Simulation summary

LaScGe2O7 [C2] was studied in hybrid DFT (HSE06), where its formation energy equals -2.7 eV/atom.
CsAlTe2 [C2/c] was studied in hybrid DFT (HSE06), where its calculated energy band gap equals 2.8 eV.
Negative charge carriers (e⁻) in CaGa4O7 [C2/c] was studied in HSE06 + SOC, where its thermoelectric power (TEP) at 600 K with doping of 1e+18 per cubic centimetre equals -458 μV/K, its thermoelectric power (TEP) at 600 K with doping of 1e+19 per cubic centimetre equals -264 μV/K and its thermoelectric power (TEP) at 600 K with doping of 1e+20 per cubic centimetre equals -100 μV/K.
Within DFT (PBEsol), Ta2VCo3 [R-3m] is found to have a K_0 of 260 GPa.
Within DFT (r2SCAN), Zn2PtO4 [Cmmm] is found to have a softest optical mode frequency at q = 0 (negative if unstable) of 64.23 cm-1, an average high-frequency dielectric constant of 4.977 and a polarization-averaged long-wavelength refractive index of 2.231.
Within DFT (r2SCAN), H as an interstitial at the interface of Au(001) on β-Ga2O3(100) (2.83×10¹⁴ per cm²) (remark: a lone dopant may differ; an idealized interface; this method failed its lab check on Si and Ge) is found to have an n-type Schottky barrier Φ_Bn of 0.34 eV and a p-type Schottky barrier height of 2.69 eV.
Within DFT (r2SCAN), ordered Cd0.5Zn0.5S0.75Se0.25 [Pm] is found to have a softest optical mode frequency at q = 0 (negative if unstable) of 45.52 cm-1, an average high-frequency dielectric constant of 5.653 and a polarization-averaged long-wavelength refractive index of 2.378.
Within SevenNet-l3i5+D3(BJ) (machine-learned potential), ordered Ga0.2In0.8P0.4As0.6 [Imm2] (+2% equibiaxial strain in (001)) is found to have a V/N of 27 Å3/atom.
C7H3ClN4 [P21/c] was studied in r²SCAN+rVV10, where its formation energy equals 0.2 eV/atom.
Within r²SCAN+rVV10, ordered La3PTe0.5S1.5 [C2/m] is found to have a centroid of the occupied Te 5s PDOS (E_F = 0) of -12.09 eV, an occupation n_5p per Te atom of 4.3, a centroid of the occupied Te 5p PDOS (E_F = 0) of -3.84 eV, an occupation n_3p per S atom of 4.5 and a centroid of the occupied S 3p PDOS (E_F = 0) of -4.52 eV.
Holes in K3(SeO4)F [I4/mcm] was studied in r²SCAN + SOC, where its maximum power factor divided by relaxation time at 300 K equals 22 ×10¹⁰ W/(m K² s), its maximum power factor divided by relaxation time at 600 K equals 26 ×10¹⁰ W/(m K² s) and its maximum power factor divided by relaxation time at 900 K equals 24 ×10¹⁰ W/(m K² s).
Hf2InC MAX phase was studied in DFT (PBE), where its formation energy equals -0.7 eV/atom.